DFT results

r2SCAN+rVV10 run on C₈H₁₀K₂O₁₀ (P2₁/c) finished: electron effective mass = 10.00 mₑ
r2SCAN+rVV10 run on PdTeO3 (P21/m) finished: stiffness coefficient c11 = 59.2 GPa, stiffness coefficient c12 = 26.9 GPa, stiffness coefficient c13 = 30.8 GPa, stiffness coefficient c22 = 71.2 GPa, stiffness coefficient c23 = 23.7 GPa, stiffness coefficient c33 = 97.3 GPa
r2SCAN run on ZrRuIrGa (F-43m), at 300 kelvin finished: frequency at which the normalised accumulated lattice thermal conductivity reaches 50% = 85 cm-1, frequency at which the normalised accumulated lattice thermal conductivity reaches 90% = 167 cm-1
r2SCAN+rVV10 run on Cs₂LiAmI₆ (Fm-3m) finished: mean atomic volume = 42.8 Å³ per atom
HSE06 run on alpha-calcium difluoride, complex formed by a fluorine self-interstitial and a lanthanum dopant on a calcium site (remark: the host may rearrange around La_Ca–F_i(-1)) finished: spin magnetic moment in the -1 charge state = 1 μ_B
r2SCAN+U ΔSCF, scaled to measurement run on Tl₂LaCl₅ (Pnma) finished: estimated energy of the first Ce³⁺ 4f–5d absorption band = 3.75 eV
r2SCAN run on DyPd₂Ga (Pnma), (001) facet, 2 Pd termination above DyGa finished: surface energy γ = 1.37 J m⁻²
r2SCAN run on Ni₆CuAl₅ (Immm) finished: mean Bader basin volume V_Bader of Ni = 16.5 Å^3, mean Bader basin volume V_Bader of Cu = 11.7 Å^3, mean Bader basin volume V_Bader of Al = 5.6 Å^3
PBEsol run on Fe₄IrPdGe₂ (P-4m2) finished: mean atomic volume = 12.6 Å³ per atom
r2SCAN run on La₃Sn (I4/mmm) finished: DOS(E_F) = 1.06 per eV per atom
r2SCAN with HSE06 band edges run on YAu on AlGaAs₂(001) (remark: this method failed its lab check) finished: Schottky barrier height for electrons = 0.21 eV, Schottky barrier height for holes = 1.53 eV
r2SCAN run on MgAg₂Zn₂ (P4/mbm) finished: 400–700 nm absorption cross section per volume of a sphere in water in the small-particle limit = 9.5 μm²/μm³, 700–1350 nm absorption cross section per volume of a sphere in water in the small-particle limit = 3.2 μm²/μm³
r2SCAN+rVV10 run on Ca(NH₃BH₃)₂(BH₄)₂ (Aea2) finished: mean atomic volume = 7.8 Å³ per atom
TASK run on gallium monosulfide (GaS) (R-3m) finished: computed TASK band gap indirectness (E_dir − E_g) = 0.14 eV
HSE06 run on GaP0.923N0.077 (F-43m), random alloy finished: computed electronic band gap E_g with SOC included = 1.90 eV
r2SCAN + SOC run on InSbTe2 (R3m), holes (remark: The undoped crystal's own electrons and holes change the coefficient by 10 μV/K or more up to 10²⁰ per cm³ at 300 K, up to 10²⁰ at 600 K and up to 10²⁰ at 900 K, and the second set's often at heavier doping and lower temperature too. Those values hang on the overlap, and on giving electrons and holes the same relaxation time. r2SCAN can close a real gap. HSE06 gives these bands no gap) finished: S at carrier concentration 1e+20 cm⁻³ and T = 900 K = 50 μV K⁻¹, S at carrier concentration 1e+21 cm⁻³ and T = 900 K = 83 μV K⁻¹
a search for hops corrected in HSE06 (with a learned potential, which alone relaxed some or all structures) run on Y2V2Si3O12 (I41/acd), ion: Cu, by: interstitial, directions: 1 finished: HSE06-calculated migration energy E_m of Cu_i along the easiest route = 3.94 eV
r2SCAN run on Sc₃C₄ (P4/n) finished: net magnetization = 0.00 μB/atom
r2SCAN run on CaRu₂Al₉ (P6/mmm) finished: ⟨q_Bader⟩(Ca) = 1.30 e, ⟨q_Bader⟩(Ru) = -4.61 e, ⟨q_Bader⟩(Al) = 0.88 e
r2SCAN with HSE06 band edges run on CdSnF₆ (R-3), fluorine self-interstitial, Δμ at the growth limit of lowest defect ΔH_f finished: formation energy (charge +1, Fermi level at VBM) = 0.79 eV, formation energy (charge 0, Fermi level at VBM) = 2.06 eV, formation energy (charge -1, Fermi level at VBM) = 4.46 eV
SCAN run on tetragonal strontium tungsten oxide finished: length of lattice vector a = 5.402 Å, c = 11.870 Å [measured: a = 5.411, c = 11.924 Å (tetragonal)]
LDA run on Ni₈Zn (I4/mmm) finished: density of electronic states g(E) within roughly 0.2 eV on either side of the Fermi level = 1.652 states/eV per atom, spin polarization around the Fermi energy = -64.07 %, highest spin moment of any atom = 0.467 μ_B
r2SCAN+rVV10 run on La4PtN2Te2 (C2/m) finished: mean atomic volume = 26.5 Å³ per atom
PET-OMat-S (machine-learned potential) run on Hf₂TaGe₂ (P4/mbm) finished: K_0 = 154 GPa